Calculated properties

[r2SCAN meta-GGA] Cr2Os3Ir3 (space group Pm): E_hull = 54 meV atom⁻¹, cohesive energy = 6.69 eV atom⁻¹, total density of states (TDOS) at E_F = 0.59 per eV per atom, unenhanced Sommerfeld coefficient γ = 11.12 mJ/(mol K²), calculated density = 19.2 g/cm^3, heat of formation with spin-orbit effects included = -0.105 eV atom⁻¹
[r2SCAN meta-GGA] SrCaPdSi3 (strontium calcium palladium silicide) (space group No. 69): E_hull = 14 meV atom⁻¹, cohesive energy = 4.37 eV atom⁻¹, total density of states (TDOS) at E_F = 0.33 per eV per atom, unenhanced Sommerfeld coefficient γ = 4.68 mJ/(mol K²), calculated density = 4.00 g/cm^3
[r²SCAN+rVV10] AuSn6Se3S2 (space group C2/m): E_hull = 79 meV atom⁻¹, cohesive energy = 3.60 eV atom⁻¹, total density of states (TDOS) at E_F = 0.29 per eV per atom, unenhanced Sommerfeld coefficient γ = 8.0 mJ/(mol K²), calculated density = 6.79 g/cm^3, heat of formation with spin-orbit effects included = -0.350 eV atom⁻¹
[r2SCAN meta-GGA] Y2Pt9In intermetallic (space group No. 123): E_hull = 4 meV atom⁻¹, cohesive energy = 6.00 eV atom⁻¹, total density of states (TDOS) at E_F = 0.73 per eV per atom, unenhanced Sommerfeld coefficient γ = 20.8 mJ/(mol K²), calculated density = 16.82 g/cm^3, heat of formation with spin-orbit effects included = -0.805 eV atom⁻¹
[r2SCAN meta-GGA] Y2Au4Zn3 intermetallic (space group No. 64): E_hull = 34 meV atom⁻¹, cohesive energy = 3.56 eV atom⁻¹, total density of states (TDOS) at E_F = 0.46 per eV per atom, unenhanced Sommerfeld coefficient γ = 9.81 mJ/(mol K²), calculated density = 11.28 g/cm^3, heat of formation with spin-orbit effects included = -0.654 eV atom⁻¹
[r2SCAN meta-GGA] Rh3ZnB (rhodium zinc boride) (space group No. 194): E_hull = 115 meV atom⁻¹, cohesive energy = 5.07 eV atom⁻¹, total density of states (TDOS) at E_F = 0.96 per eV per atom, unenhanced Sommerfeld coefficient γ = 11.30 mJ/(mol K²), calculated density = 10.02 g/cm^3
[r2SCAN meta-GGA] La2Sc3Si4 (lanthanum scandium silicide) (space group No. 62): E_hull = 0.0 meV atom⁻¹, cohesive energy = 5.13 eV atom⁻¹, total density of states (TDOS) at E_F = 0.78 per eV per atom, unenhanced Sommerfeld coefficient γ = 16.56 mJ/(mol K²), calculated density = 4.36 g/cm^3
[r2SCAN meta-GGA] Mg2PdAu (space group Fm-3m): E_hull = 0.0 meV atom⁻¹, cohesive energy = 3.40 eV atom⁻¹, total density of states (TDOS) at E_F = 0.30 per eV per atom, unenhanced Sommerfeld coefficient γ = 2.84 mJ/(mol K²), calculated density = 8.84 g/cm^3, heat of formation with spin-orbit effects included = -0.673 eV atom⁻¹
[r2SCAN meta-GGA] Sc5ZrIr4 (space group P4/mmm): E_hull = 68 meV atom⁻¹, cohesive energy = 6.32 eV atom⁻¹, total density of states (TDOS) at E_F = 0.54 per eV per atom, unenhanced Sommerfeld coefficient γ = 12.8 mJ/(mol K²), calculated density = 10.02 g/cm^3, heat of formation with spin-orbit effects included = -0.874 eV atom⁻¹
[r2SCAN meta-GGA] PdCu6Zn2 intermetallic (space group No. 12): E_hull = 36 meV atom⁻¹, cohesive energy = 3.51 eV atom⁻¹, total density of states (TDOS) at E_F = 0.28 per eV per atom, unenhanced Sommerfeld coefficient γ = 6.03 mJ/(mol K²), calculated density = 9.30 g/cm^3
[r2SCAN meta-GGA] Pd2PtGa (space group P4/mmm): E_hull = 47 meV atom⁻¹, cohesive energy = 4.63 eV atom⁻¹, total density of states (TDOS) at E_F = 0.90 per eV per atom, unenhanced Sommerfeld coefficient γ = 8.48 mJ/(mol K²), calculated density = 13.45 g/cm^3, heat of formation with spin-orbit effects included = -0.443 eV atom⁻¹
[r2SCAN meta-GGA] Ba2Cu3InGe4 (barium copper indium germanide) (space group No. 115): E_hull = 58 meV atom⁻¹, cohesive energy = 3.71 eV atom⁻¹, total density of states (TDOS) at E_F = 0.34 per eV per atom, unenhanced Sommerfeld coefficient γ = 8.1 mJ/(mol K²), calculated density = 6.81 g/cm^3
[r2SCAN meta-GGA] NbRh3Sn2 (space group Imma): E_hull = 121 meV atom⁻¹, cohesive energy = 5.30 eV atom⁻¹, total density of states (TDOS) at E_F = 0.38 per eV per atom, unenhanced Sommerfeld coefficient γ = 5.40 mJ/(mol K²), calculated density = 10.77 g/cm^3, heat of formation with spin-orbit effects included = -0.413 eV atom⁻¹
[r2SCAN meta-GGA] ZrCo2Ni intermetallic (space group No. 123): E_hull = 125 meV atom⁻¹, cohesive energy = 5.11 eV atom⁻¹, total density of states (TDOS) at E_F = 0.55 per eV per atom, unenhanced Sommerfeld coefficient γ = 5.24 mJ/(mol K²), calculated density = 8.54 g/cm^3
[r2SCAN meta-GGA] Sc2Mg3 (space group R-3m): E_hull = 67 meV atom⁻¹, cohesive energy = 2.61 eV atom⁻¹, total density of states (TDOS) at E_F = 0.66 per eV per atom, unenhanced Sommerfeld coefficient γ = 7.80 mJ/(mol K²), calculated density = 2.27 g/cm^3
[r2SCAN meta-GGA] ZrMn5Al7 intermetallic (space group No. 8): E_hull = 87 meV atom⁻¹, cohesive energy = 3.92 eV atom⁻¹, total density of states (TDOS) at E_F = 0.56 per eV per atom, unenhanced Sommerfeld coefficient γ = 17.3 mJ/(mol K²), calculated density = 4.75 g/cm^3
[r2SCAN meta-GGA] CrMnRh4Ga2 intermetallic (space group No. 123): E_hull = 0.0 meV atom⁻¹, cohesive energy = 4.87 eV atom⁻¹, total density of states (TDOS) at E_F = 0.38 per eV per atom, unenhanced Sommerfeld coefficient γ = 7.20 mJ/(mol K²), calculated density = 10.02 g/cm^3
[r2SCAN meta-GGA] Ca2Pd2Cu4P5 (calcium palladium copper phosphide) (space group No. 139): E_hull = 23 meV atom⁻¹, cohesive energy = 4.09 eV atom⁻¹, total density of states (TDOS) at E_F = 0.26 per eV per atom, unenhanced Sommerfeld coefficient γ = 7.9 mJ/(mol K²), calculated density = 5.80 g/cm^3
[r2SCAN meta-GGA] La4RuGe (lanthanum ruthenium germanide) (space group No. 15): E_hull = 73 meV atom⁻¹, cohesive energy = 4.82 eV atom⁻¹, total density of states (TDOS) at E_F = 0.70 per eV per atom, unenhanced Sommerfeld coefficient γ = 9.96 mJ/(mol K²), calculated density = 6.79 g/cm^3
[r2SCAN meta-GGA] YScRuSi2 (space group I-4m2): E_hull = 102 meV atom⁻¹, cohesive energy = 5.60 eV atom⁻¹, total density of states (TDOS) at E_F = 0.40 per eV per atom, unenhanced Sommerfeld coefficient γ = 4.75 mJ/(mol K²), calculated density = 5.35 g/cm^3
[r2SCAN meta-GGA] ZrTi2Zn intermetallic (space group No. 123): E_hull = 59 meV atom⁻¹, cohesive energy = 4.23 eV atom⁻¹, total density of states (TDOS) at E_F = 0.73 per eV per atom, unenhanced Sommerfeld coefficient γ = 6.92 mJ/(mol K²), calculated density = 5.90 g/cm^3
[r2SCAN meta-GGA] CaCu9In2 intermetallic (space group No. 166): E_hull = 51 meV atom⁻¹, cohesive energy = 3.59 eV atom⁻¹, total density of states (TDOS) at E_F = 0.30 per eV per atom, unenhanced Sommerfeld coefficient γ = 8.5 mJ/(mol K²), calculated density = 7.99 g/cm^3
[r²SCAN+rVV10] PtRhTe4 (platinum rhodium telluride) (space group No. 10): E_hull = 2 meV atom⁻¹, cohesive energy = 4.12 eV atom⁻¹, total density of states (TDOS) at E_F = 0.26 per eV per atom, unenhanced Sommerfeld coefficient γ = 3.66 mJ/(mol K²), calculated density = 9.14 g/cm^3, heat of formation with spin-orbit effects included = -0.448 eV atom⁻¹
[r2SCAN meta-GGA] BaRuAgP (barium ruthenium silver phosphide) (space group No. 129): E_hull = 51 meV atom⁻¹, cohesive energy = 4.38 eV atom⁻¹, total density of states (TDOS) at E_F = 0.46 per eV per atom, unenhanced Sommerfeld coefficient γ = 4.36 mJ/(mol K²), calculated density = 6.67 g/cm^3